With HSE06, we obtain for AgAl2AuO4 in #187 (10 GPa) a theoretical minimum direct band gap of 2.547 eV.
Calculations on AcCu2GeSi in I4mm with r2SCAN yield a L* of 74, a color coordinate a* of 0.00, a yellowness (b*) of 0.00 and a CIELAB chroma C* of 0.00.
With r2SCAN+SOC, we obtain for MnRhAl2 in P4/mmm a mL(Al) with spins along the c direction of 0.003 μ_B and a local orbital moment on Al for spin quantisation along the a axis of 0.001 μ_B.
With r2SCAN, we obtain for RbSm2CuS4 in Cmcm a phonon contribution to the Helmholtz free energy (T = 50 K) of 30 meV/atom, a phonon contribution to the Helmholtz free energy (T = 100 K) of 26 meV/atom, a phonon contribution to the Helmholtz free energy (T = 200 K) of 5 meV/atom, a phonon contribution to the Helmholtz free energy (T = 298 K) of -26 meV/atom, a phonon contribution to the Helmholtz free energy (T = 600 K) of -164 meV/atom and a phonon contribution to the Helmholtz free energy (T = 1000 K) of -407 meV/atom.